First-principles data

double perovskite RuNiLa2O6; MACE-MPA-0 (machine-learned potential); conventional cell volume 252.8 Å³; number of formula units Z 2